Crystal & Symmetry & System & Functional & Result \\
\hline
monoclinic Rh3Ca2O8(31-1) & C2/m & terminated by 2 O, with Rh beneath & r2SCAN & moment within spheres of topmost atoms (Rh) 0.58 μB \\
tetragonal Bi4NbTi4(110) & I4/m & Bi-terminated, with Ti beneath & r2SCAN & moment within spheres of topmost atoms (Ti) 0.20 μB \\
cubic Cr4NiCuSe8(110) & F-43m & terminated by a half-occupied layer of Cr2Se4, with CuNiCr2Se4 beneath & r2SCAN & moment within spheres of topmost atoms (Cr) 2.76 μB; moment within spheres of topmost atoms (Ni) 1.35 μB \\
rhombohedral BaNi2V2O8 (barium nickel vanadate) & R-3 & (01-15) surface, O-terminated, with 2 O beneath & r2SCAN+U & moment within spheres of topmost atoms (Ni) 1.64 μB \\
tetragonal Al5Mn3(101) & I4/mmm & terminated by a half-occupied layer of Al, with Al and Mn beneath & r2SCAN & moment within spheres of topmost atoms (Mn) 3.79 μB \\
CuZrF6 & P-1 & (100) surface, ending in half a plane of Cu over F & r2SCAN & moment within spheres of topmost atoms (Cu) 0.76 μB \\